| Compound | Symmetry | Theory | Result |
|---|---|---|---|
| Ag15Pd2Ir15S32 | Pm | r²SCANh | unit cell volume 1246 Å³; number of atoms in the cell 64 |
| LiTiV2N4 | Cmmm, orthorhombic | GGA-PBEsol | unit cell volume (16 atoms) 135.2 Å³ |
| LaNi2B2C | I4/mmm, tetragonal | LDA | unit cell volume (Z = 2) 133.5 Å³ |
| roquesite (CuInS2) | - | r²SCAN0 | unit cell volume 339.2 Å³; number of atoms in the cell 16; volume per atom 21.20 Å³ |
| Na3Al2As3 | Cmcm | r²SCAN | unit cell volume 721.9 Å³; number of atoms in the cell 32; volume per atom 22.56 Å³ |
| InGa2AlSb4 | C2/m | r²SCAN+SOC | unit cell volume 400.0 Å³; number of formula units Z 2 |
| In10GaPb | C2, monoclinic | AM05 | unit cell volume 624.1 Å³; number of atoms in the cell 24 |
| Mg2STe | R3m, rhombohedral | GGA-PBE | unit cell volume (hexagonal axes) 339.9 Å³; number of atoms in the cell 12 |
| Zn2Zr3O8 | P4332, cubic | HSE06 | unit cell volume 667.7 Å³; number of formula units Z 4; volume per atom 12.84 Å³ |
| BaZrN2 | P4/nmm, tetragonal | GAM | unit cell volume 150.3 Å³; number of formula units Z 2; volume per atom 18.78 Å³ |
| Mg2ZrTaN4 | Cmmm, orthorhombic | r²SCAN | unit cell volume (Z = 2) 170.8 Å³ |
| PmGaTeO6 | P-31c, trigonal | r²SCAN | unit cell volume (Z = 2) 231.5 Å³ |